Calculated properties

crystal & space group & theory & remark & result \\
\hline
Tl2NaSmCl6 (thallium sodium samarium chloride) & Fm-3m & r2SCAN & - & cell volume V (Z = 4) 1202 Å³; volume per atom 30.06 Å³ \\
Sn13C (tin carbide) & I-4m2 & PET-MAD-S 1.6 (machine-learned potential) & - & volume of the unit cell 899.8 Å³; number of atoms in the cell 28 \\
ScMn2BC & Cmcm & r2SCAN & - & cell volume (20 atoms) 217.6 Å³ \\
CaAl2Sb2O7 & R-3c & HSE06 & - & unit cell volume (hexagonal axes) 1089 Å³; number of atoms in the cell 72; volume per atom 15.12 Å³ \\
B2 platinum manganese & Pm-3m & MACE-MPA-0 (machine-learned potential) & not the ground state & unit cell volume (2 atoms) 30.23 Å³ \\
InAlP2 & P3m1 & GFN1-xTB (tight binding) & - & volume of the conventional unit cell 95.24 Å³; number of formula units Z 1 \\
Mg2Pd5Bi intermetallic & Pbam & r2SCAN & - & unit-cell volume (Z = 2) 264.0 Å³ \\
BaPt intermetallic & Cmcm & r2SCAN+rVV10 & - & cell volume V (Z = 4) 231.0 Å³; volume per atom 28.87 Å³ \\
ilmenite NaBiO3 & R-3 & PBEsol & - & volume of the unit cell (hexagonal axes, 30 atoms) 435.6 Å³; volume per atom 14.52 Å³ \\
KPbLaF6 (potassium lead lanthanum fluoride) & Imm2 & r2SCAN & - & conventional cell volume 311.2 Å³; number of formula units Z 2 \\
SrCo2In2 & I4/mmm & r2SCAN & - & volume of the unit cell 213.2 Å³; number of formula units Z 2; volume per atom 21.32 Å³ \\
rock-salt yttrium monoarsenide & - & r2SCAN+rVV10 & - & cell volume V 195.6 Å³; number of atoms in the cell 8 \\
L12 PtFe3 & Pm-3m & PET-OMat-S (machine-learned potential) & - & unit cell volume (Z = 1) 52.24 Å³ \\
Ga3Al4As7 & I-4m2 & HSE06 & - & unit cell volume 642.4 Å³; number of formula units Z 2 \\
Cd5Se2Te3 & I-4m2 & bond-order (force field) & - & volume of the unit cell 625.8 Å³; number of formula units Z 2 \\
CaSc2O (calcium scandium oxide) & P4/nmm & r2SCAN & - & cell volume 311.2 Å³; number of atoms in the cell 16 \\